r2SCAN run on Au3Sc2Li in P-3m1 finished: unit cell volume = 218.2 Å³, number of atoms in the cell = 12
r2SCAN run on TaV2In in Fm-3m finished: unit cell volume = 269.6 Å³, number of formula units Z = 4, volume per atom = 16.85 Å³
PW91 run on CsCl-type LiAg in Pm-3m finished: unit cell volume = 31.38 Å³, number of formula units Z = 1
r2SCAN run on YbTa2O6 in Pnma finished: unit cell volume (36 atoms) = 442.8 Å³
r²SCAN+D4 run on MgK2H3F in Immm finished: unit cell volume = 214.7 Å³, number of atoms in the cell = 14
r²SCAN+rVV10 run on nitratine (NaNO3) in R-3c finished: unit cell volume (hexagonal axes) = 355.2 Å³, number of atoms in the cell = 30
MACE-MPA-0 (machine-learned potential) run on NaMnAs in P4/nmm (remark: doubtful: it relaxed to a cell whose proportions differ from the given one's by over 8%) finished: unit cell volume = 117.0 Å³, number of formula units Z = 2
r2SCAN run on Fe4Ti5Hf in P4/mmm finished: unit cell volume = 139.9 Å³, number of formula units Z = 1